Computed values

1. KCa2(HPO4)(H2PO4)3·2H2O [P1]: r²SCAN single-crystal elastic constant C44 22.9 GPa, single-crystal elastic constant C55 26.1 GPa, single-crystal elastic constant C66 22.3 GPa, single-crystal elastic constant C14 2.2 GPa, single-crystal elastic constant C15 4.1 GPa, single-crystal elastic constant C16 0.0 GPa